Sr$_{2}$TiO(AsO$_{4}$)$_{2}$ (Cc)
functional: r2SCAN
per-atom electron population of the occupied O(2p) states: 5.0
barycentre of the filled part of the O 2p band referenced to the valence band edge E$_{v}$: -2.10 eV

Ag$_{2}$FeSbO$_{6}$ (P2$_{1}$/c)
functional: r²SCAN+U
per-atom electron population of the occupied Sb(5p) states: 1.0
barycentre of the filled part of the Sb 5p band referenced to the valence band edge E$_{v}$: -5.25 eV
per-atom electron population of the occupied O(2p) states: 5.1
barycentre of the filled part of the O 2p band referenced to the valence band edge E$_{v}$: -3.10 eV

Na3ThF7 (Cm)
functional: r2SCAN
per-atom electron population of the occupied Th(6d) states: 1.1
barycentre of the filled part of the Th 6d band referenced to the valence band edge E$_{v}$: -2.07 eV
per-atom electron population of the occupied Th(5f) states: 0.6
barycentre of the filled part of the Th 5f band referenced to the valence band edge E$_{v}$: -1.19 eV
per-atom electron population of the occupied F(2p) states: 5.6
barycentre of the filled part of the F 2p band referenced to the valence band edge E$_{v}$: -1.16 eV

Na$_{2}$TlLaI$_{6}$ (R3)
functional: r²SCAN+rVV10
per-atom electron population of the occupied I(5p) states: 5.4
barycentre of the filled part of the I 5p band referenced to the valence band edge E$_{v}$: -1.37 eV

Y$_{2}$Fe$_{4}$RhB$_{4}$ (Fmmm)
functional: r2SCAN
per-atom electron population of the occupied B(2p) states: 2.6
boron 2p band centre (filled states only, Fermi level at zero): -3.60 eV

Ba$_{5}$PN$_{5}$ (C2/m)
functional: r2SCAN
per-atom electron population of the occupied Ba(5p) states: 5.9
barium 5p band centre (filled states only, Fermi level at zero): -12.51 eV
per-atom electron population of the occupied P(3p) states: 1.2
phosphorus 3p band centre (filled states only, Fermi level at zero): -4.24 eV
per-atom electron population of the occupied N(2p) states: 4.5
nitrogen 2p band centre (filled states only, Fermi level at zero): -1.66 eV

Y2MnPt4Al3 (P-4m2)
functional: r2SCAN
per-atom electron population of the occupied Y(4d) states: 2.0
yttrium 4d band centre (filled states only, Fermi level at zero): -2.70 eV
per-atom electron population of the occupied Mn(3d) states: 5.5
manganese 3d band centre (filled states only, Fermi level at zero): -3.19 eV
per-atom electron population of the occupied Pt(5d) states: 9.0
platinum 5d band centre (filled states only, Fermi level at zero): -4.08 eV

C$_{11}$H$_{11}$NO$_{6}$ (P-1)
functional: r²SCAN+rVV10
per-atom electron population of the occupied C(2p) states: 2.5
barycentre of the filled part of the C 2p band referenced to the valence band edge E$_{v}$: -5.45 eV
per-atom electron population of the occupied H(1s) states: 0.6
barycentre of the filled part of the H 1s band referenced to the valence band edge E$_{v}$: -6.48 eV
per-atom electron population of the occupied O(2p) states: 4.7
barycentre of the filled part of the O 2p band referenced to the valence band edge E$_{v}$: -4.52 eV

V$_{6}$AlSb (Pm-3)
functional: r2SCAN
per-atom electron population of the occupied V(3d) states: 4.0
vanadium 3d band centre (filled states only, Fermi level at zero): -1.38 eV
per-atom electron population of the occupied Al(3p) states: 2.6
aluminum 3p band centre (filled states only, Fermi level at zero): -2.49 eV
per-atom electron population of the occupied Sb(5s) states: 1.4
antimony 5s band centre (filled states only, Fermi level at zero): -10.92 eV

Ce$_{2}$Sc$_{3}$Si$_{4}$ (Pnma)
functional: r2SCAN
per-atom electron population of the occupied Ce(5d) states: 2.4
cerium 5d band centre (filled states only, Fermi level at zero): -2.24 eV
per-atom electron population of the occupied Ce(4f) states: 1.1
cerium 4f band centre (filled states only, Fermi level at zero): -0.43 eV
per-atom electron population of the occupied Sc(3d) states: 1.8
scandium 3d band centre (filled states only, Fermi level at zero): -1.71 eV

Zr$_{5}$Ru$_{6}$Sb (Immm)
functional: r2SCAN
per-atom electron population of the occupied Sb(5p) states: 3.3
antimony 5p band centre (filled states only, Fermi level at zero): -5.37 eV

La$_{2}$RuZnC (P4/mmm)
functional: r2SCAN
per-atom electron population of the occupied Zn(3d) states: 10
zinc 3d band centre (filled states only, Fermi level at zero): -7.32 eV
per-atom electron population of the occupied C(2p) states: 3.1
carbon 2p band centre (filled states only, Fermi level at zero): -3.07 eV

Sc2Te3 (Fdd2)
functional: r²SCAN+rVV10
per-atom electron population of the occupied Sc(3d) states: 1.7
barycentre of the filled part of the Sc 3d band referenced to the valence band edge E$_{v}$: -2.30 eV
per-atom electron population of the occupied Te(5s) states: 1.8
barycentre of the filled part of the Te 5s band referenced to the valence band edge E$_{v}$: -10.83 eV
per-atom electron population of the occupied Te(5p) states: 4.6
barycentre of the filled part of the Te 5p band referenced to the valence band edge E$_{v}$: -2.39 eV

La$_{3}$InTe$_{6}$ (Cmc2$_{1}$)
functional: r²SCAN+rVV10
per-atom electron population of the occupied La(5d) states: 1.8
per-atom electron population of the occupied La(4f) states: 0.2
barycentre of the filled part of the La 4f band referenced to the valence band edge E$_{v}$: -1.13 eV
per-atom electron population of the occupied In(5s) states: 1.1
barycentre of the filled part of the In 5s band referenced to the valence band edge E$_{v}$: -5.96 eV
per-atom electron population of the occupied In(5p) states: 1.7

Ge$_{5}$As$_{2}$Te$_{8}$ (C2/m)
functional: r²SCAN+rVV10
per-atom electron population of the occupied As(4p) states: 3.1
arsenic 4p band centre (filled states only, Fermi level at zero): -3.90 eV
per-atom electron population of the occupied Te(5s) states: 1.8
tellurium 5s band centre (filled states only, Fermi level at zero): -11.27 eV
per-atom electron population of the occupied Te(5p) states: 4.1
tellurium 5p band centre (filled states only, Fermi level at zero): -2.95 eV

LiZnInF6 (P42nm)
functional: r2SCAN
per-atom electron population of the occupied F(2p) states: 5.7
barycentre of the filled part of the F 2p band referenced to the valence band edge E$_{v}$: -2.18 eV

BaCu(SO$_{4}$)$_{2}$ (P-1)
functional: r²SCAN+U
per-atom electron population of the occupied O(2p) states: 4.9
barycentre of the filled part of the O 2p band referenced to the valence band edge E$_{v}$: -2.98 eV

ordered Mg$_{0.5}$Zn$_{0.5}$Pt (I4/mmm)
functional: r2SCAN
per-atom electron population of the occupied Pt(5d) states: 9.3
platinum 5d band centre (filled states only, Fermi level at zero): -3.27 eV
per-atom electron population of the occupied Zn(3d) states: 10
zinc 3d band centre (filled states only, Fermi level at zero): -7.31 eV

Ti$_{3}$VFe$_{2}$ (P4/mmm)
functional: r2SCAN
per-atom electron population of the occupied Ti(3d) states: 2.9
titanium 3d band centre (filled states only, Fermi level at zero): -2.10 eV
per-atom electron population of the occupied V(3d) states: 3.9
vanadium 3d band centre (filled states only, Fermi level at zero): -1.65 eV
per-atom electron population of the occupied Fe(3d) states: 7.0
iron 3d band centre (filled states only, Fermi level at zero): -1.98 eV

β-BaZn$_{2}$As$_{2}$
functional: r2SCAN
per-atom electron population of the occupied Ba(5p) states: 6.0
barium 5p band centre (filled states only, Fermi level at zero): -14.23 eV
per-atom electron population of the occupied Zn(3d) states: 10
zinc 3d band centre (filled states only, Fermi level at zero): -7.61 eV
per-atom electron population of the occupied As(4s) states: 1.8
arsenic 4s band centre (filled states only, Fermi level at zero): -10.90 eV

Ca2Mg2Zn (C2/c)
functional: r2SCAN
per-atom electron population of the occupied Zn(3d) states: 10
zinc 3d band centre (filled states only, Fermi level at zero): -7.18 eV

CsThMo$_{2}$O$_{8}$Cl (P2$_{1}$/c)
functional: r2SCAN
per-atom electron population of the occupied Mo(4d) states: 3.4
barycentre of the filled part of the Mo 4d band referenced to the valence band edge E$_{v}$: -3.67 eV
per-atom electron population of the occupied O(2p) states: 4.7
barycentre of the filled part of the O 2p band referenced to the valence band edge E$_{v}$: -1.97 eV
per-atom electron population of the occupied Cl(3p) states: 5.6
barycentre of the filled part of the Cl 3p band referenced to the valence band edge E$_{v}$: -0.38 eV

AgAu7In2Sb2 (C2/m)
functional: r2SCAN
per-atom electron population of the occupied In(5p) states: 2.0
indium 5p band centre (filled states only, Fermi level at zero): -3.56 eV
per-atom electron population of the occupied Sb(5s) states: 1.8
antimony 5s band centre (filled states only, Fermi level at zero): -9.16 eV
per-atom electron population of the occupied Sb(5p) states: 3.3
antimony 5p band centre (filled states only, Fermi level at zero): -3.33 eV

K3Y3ThTe8 (R-3m)
functional: r²SCAN+rVV10
per-atom electron population of the occupied K(3p) states: 6.0
barycentre of the filled part of the K 3p band referenced to the valence band edge E$_{v}$: -13.68 eV
per-atom electron population of the occupied Y(4d) states: 1.8
per-atom electron population of the occupied Th(6d) states: 2.4
per-atom electron population of the occupied Th(5f) states: 0.6
barycentre of the filled part of the Th 5f band referenced to the valence band edge E$_{v}$: -0.89 eV

Tl$_{2}$YUSe$_{4}$ (P2/m)
functional: r²SCAN+rVV10
per-atom electron population of the occupied Tl(6s) states: 1.9
barycentre of the filled part of the Tl 6s band referenced to the valence band edge E$_{v}$: -5.88 eV
per-atom electron population of the occupied Tl(6p) states: 0.9
per-atom electron population of the occupied Y(4d) states: 1.8
per-atom electron population of the occupied U(6d) states: 2.0
per-atom electron population of the occupied U(5f) states: 3.1

Y2Mg3Pd2 (C2/m)
functional: r2SCAN
per-atom electron population of the occupied Y(4d) states: 2.2
yttrium 4d band centre (filled states only, Fermi level at zero): -1.96 eV
per-atom electron population of the occupied Pd(4d) states: 9.4
palladium 4d band centre (filled states only, Fermi level at zero): -3.46 eV

BaNiPdGe$_{2}$ (I-4m2)
functional: r2SCAN
per-atom electron population of the occupied Ba(5p) states: 6.0
barium 5p band centre (filled states only, Fermi level at zero): -13.70 eV
per-atom electron population of the occupied Ni(3d) states: 8.9
nickel 3d band centre (filled states only, Fermi level at zero): -1.87 eV
per-atom electron population of the occupied Pd(4d) states: 9.3
palladium 4d band centre (filled states only, Fermi level at zero): -3.85 eV

Ti$_{4}$NbIn$_{3}$ (I4/mmm)
functional: r2SCAN
per-atom electron population of the occupied In(5p) states: 2.5
indium 5p band centre (filled states only, Fermi level at zero): -2.76 eV

6H-perovskite Ba$_{3}$LaRu$_{2}$O$_{9}$
functional: r2SCAN
per-atom electron population of the occupied Ru(4d) states: 5.7
barycentre of the filled part of the Ru 4d band referenced to the valence band edge E$_{v}$: -4.30 eV
per-atom electron population of the occupied O(2p) states: 4.9
barycentre of the filled part of the O 2p band referenced to the valence band edge E$_{v}$: -3.27 eV

C$_{22}$H$_{20}$F$_{4}$I$_{2}$N$_{4}$O$_{2}$ (P-1)
functional: r²SCAN+rVV10
per-atom electron population of the occupied N(2p) states: 3.6
barycentre of the filled part of the N 2p band referenced to the valence band edge E$_{v}$: -4.67 eV
per-atom electron population of the occupied I(5p) states: 4.8
barycentre of the filled part of the I 5p band referenced to the valence band edge E$_{v}$: -1.67 eV
per-atom electron population of the occupied F(2p) states: 5.2
barycentre of the filled part of the F 2p band referenced to the valence band edge E$_{v}$: -6.38 eV

NbVC (P3m1)
functional: r2SCAN
per-atom electron population of the occupied Nb(4d) states: 4.1
niobium 4d band centre (filled states only, Fermi level at zero): -2.72 eV
per-atom electron population of the occupied V(3d) states: 3.8
vanadium 3d band centre (filled states only, Fermi level at zero): -2.20 eV
per-atom electron population of the occupied C(2p) states: 3.2
carbon 2p band centre (filled states only, Fermi level at zero): -4.38 eV

Nb$_{3}$Rh$_{4}$Zn (Pmma)
functional: r2SCAN
per-atom electron population of the occupied Nb(4d) states: 4.2
niobium 4d band centre (filled states only, Fermi level at zero): -2.76 eV
per-atom electron population of the occupied Rh(4d) states: 8.3
rhodium 4d band centre (filled states only, Fermi level at zero): -3.05 eV
per-atom electron population of the occupied Zn(3d) states: 9.9
zinc 3d band centre (filled states only, Fermi level at zero): -7.43 eV